Computed values

Calculations on tetragonal Cs7Cr2F11 (space group #139) with r2SCAN+U yield a unit cell volume (40 atoms) of 882.8 Å³. With HISS, we obtain for cubic MoIn4 (space group #229) a cell volume of 252.5 Å³ and a number of formula units Z of 2. With DFT (r2SCAN), we obtain for AgCoPtO4 (space group Imma) a unit cell volume (28 atoms) of 319.2 Å³. With r2SCAN+rVV10, we obtain for Nb5Se4 (space group I4/m) a conventional cell volume of 337.1 Å³, a number of formula units Z of 2 and a volume per atom of 18.73 Å³.